Calculated properties

* Mn3ZnTe4 in P-43m, #215: r²SCAN (remark: other calculations of this phase find no net moment) total magnetic moment 15.00 μB/formula unit
* Ag2CdSnTe3S in Cm, #8: r2SCAN+rVV10 total magnetic moment 0.00 μB/formula unit
* BeS2 in P-421m: HSE06 total magnetic moment 0.00 μB/formula unit
* AgMg2GaS4 in Pmn21: r²SCAN total magnetic moment 0.00 μB/formula unit
* Na2AuHgSbTe in P-6m2: r2SCAN+rVV10 total magnetic moment 0.00 μB/formula unit
* LuMnC2 in P63/mmc: GGA-PBEsol total magnetic moment 1.46 μB/formula unit
* rock-salt AgBr in Fm-3m: HSEsol total magnetic moment 0.00 μB/formula unit
* LaCdSbO in P4/nmm, #129: r²SCAN total magnetic moment 0.00 μB/formula unit